Computed values

Compound & Symmetry & System & Functional & Remark & Result \\
\hline
AlZnON & Pca2$_1$ & hole carriers & HSE06+SOC & - & 300 K Seebeck coefficient when doped to 1e+18 carriers per cubic centimeter 684 μV/K; 300 K Seebeck coefficient when doped to 1e+19 carriers per cubic centimeter 486 μV/K; 300 K Seebeck coefficient when doped to 1e+20 carriers per cubic centimeter 290 μV/K; 300 K Seebeck coefficient when doped to 1e+21 carriers per cubic centimeter 108 μV/K \\
SrLiAs & Pnma & electrons as charge carriers & HSE06+SOC & - & 300 K Seebeck coefficient when doped to 1e+18 carriers per cubic centimeter -440 μV/K; 300 K Seebeck coefficient when doped to 1e+19 carriers per cubic centimeter -249 μV/K; 300 K Seebeck coefficient when doped to 1e+20 carriers per cubic centimeter -116 μV/K; 300 K Seebeck coefficient when doped to 1e+21 carriers per cubic centimeter -45 μV/K \\
AsSeI & P2$_1$/c & hole carriers & HSE06+SOC & - & 300 K Seebeck coefficient when doped to 1e+18 carriers per cubic centimeter 676 μV/K; 300 K Seebeck coefficient when doped to 1e+19 carriers per cubic centimeter 477 μV/K; 300 K Seebeck coefficient when doped to 1e+20 carriers per cubic centimeter 278 μV/K; 300 K Seebeck coefficient when doped to 1e+21 carriers per cubic centimeter 75 μV/K \\
antiferroelectric sodium cyanide & - & hole carriers & r2SCAN+SOC & - & 300 K Seebeck coefficient when doped to 1e+18 carriers per cubic centimeter 692 μV/K; 300 K Seebeck coefficient when doped to 1e+19 carriers per cubic centimeter 494 μV/K; 300 K Seebeck coefficient when doped to 1e+20 carriers per cubic centimeter 297 μV/K; 300 K Seebeck coefficient when doped to 1e+21 carriers per cubic centimeter 116 μV/K \\
Zr$_2$ON$_2$ & P1 & electrons as charge carriers & HSE06+SOC & - & 300 K Seebeck coefficient when doped to 1e+18 carriers per cubic centimeter -443 μV/K; 300 K Seebeck coefficient when doped to 1e+19 carriers per cubic centimeter -249 μV/K; 300 K Seebeck coefficient when doped to 1e+20 carriers per cubic centimeter -89 μV/K; 300 K Seebeck coefficient when doped to 1e+21 carriers per cubic centimeter -20 μV/K \\
delafossite copper tantalum nitride & - & hole carriers & HSE06+SOC & - & 300 K Seebeck coefficient when doped to 1e+18 carriers per cubic centimeter 361 μV/K; 300 K Seebeck coefficient when doped to 1e+19 carriers per cubic centimeter 176 μV/K; 300 K Seebeck coefficient when doped to 1e+20 carriers per cubic centimeter 83 μV/K; 300 K Seebeck coefficient when doped to 1e+21 carriers per cubic centimeter 98 μV/K \\
BiAgCa & P6$_3$/mmc & hole carriers & r2SCAN+SOC & The undoped crystal's own electrons and holes change the coefficient by 10 μV/K or more up to 10²⁰ per cm³ at 300 K, up to 10²⁰ at 600 K and up to 10²⁰ at 900 K, and the second set's often at heavier doping and lower temperature too. Those values, of which some even have their sign reversed, hang on the overlap, and on giving electrons and holes the same relaxation time. r2SCAN can close a real gap. HSE06 gives these bands no gap & 300 K Seebeck coefficient when doped to 1e+18 carriers per cubic centimeter -39 μV/K; 300 K Seebeck coefficient when doped to 1e+19 carriers per cubic centimeter -39 μV/K; 300 K Seebeck coefficient when doped to 1e+20 carriers per cubic centimeter -34 μV/K; 300 K Seebeck coefficient when doped to 1e+21 carriers per cubic centimeter 14 μV/K \\
HfAg$_2$TeO$_6$ & R3 & hole carriers & r2SCAN+SOC & The undoped crystal's own electrons and holes change the coefficient by 10 μV/K or more up to 10¹⁹ per cm³ at 900 K, and the second set's often at heavier doping and lower temperature too. Those values, of which some even have their sign reversed, hang on the gap, and on giving electrons and holes the same relaxation time. r2SCAN usually makes a gap too narrow. HSE06 gives these bands a gap of 2.31 eV & 300 K Seebeck coefficient when doped to 1e+18 carriers per cubic centimeter 781 μV/K; 300 K Seebeck coefficient when doped to 1e+19 carriers per cubic centimeter 583 μV/K; 300 K Seebeck coefficient when doped to 1e+20 carriers per cubic centimeter 385 μV/K; 300 K Seebeck coefficient when doped to 1e+21 carriers per cubic centimeter 191 μV/K \\
AlCuSeS & Cc & hole carriers & HSE06+SOC & - & 300 K Seebeck coefficient when doped to 1e+18 carriers per cubic centimeter 481 μV/K; 300 K Seebeck coefficient when doped to 1e+19 carriers per cubic centimeter 288 μV/K; 300 K Seebeck coefficient when doped to 1e+20 carriers per cubic centimeter 132 μV/K; 300 K Seebeck coefficient when doped to 1e+21 carriers per cubic centimeter 76 μV/K \\
Bi$_2$Sr$_4$O & I4/mmm & electrons as charge carriers & HSE06+SOC & - & 300 K Seebeck coefficient when doped to 1e+18 carriers per cubic centimeter -327 μV/K; 300 K Seebeck coefficient when doped to 1e+19 carriers per cubic centimeter -148 μV/K; 300 K Seebeck coefficient when doped to 1e+20 carriers per cubic centimeter -49 μV/K \\
Bi$_6$SeO$_{12}$ & R$\bar{3}$ & electrons as charge carriers & r2SCAN+SOC & - & 300 K Seebeck coefficient when doped to 1e+18 carriers per cubic centimeter -600 μV/K; 300 K Seebeck coefficient when doped to 1e+19 carriers per cubic centimeter -402 μV/K; 300 K Seebeck coefficient when doped to 1e+20 carriers per cubic centimeter -204 μV/K; 300 K Seebeck coefficient when doped to 1e+21 carriers per cubic centimeter -43 μV/K \\
RbInTe2 & I4/mcm & electrons & HSE06+SOC & - & 300 K Seebeck coefficient when doped to 1e+18 carriers per cubic centimeter -346 μV/K; 300 K Seebeck coefficient when doped to 1e+19 carriers per cubic centimeter -166 μV/K; 300 K Seebeck coefficient when doped to 1e+20 carriers per cubic centimeter -81 μV/K; 300 K Seebeck coefficient when doped to 1e+21 carriers per cubic centimeter -42 μV/K \\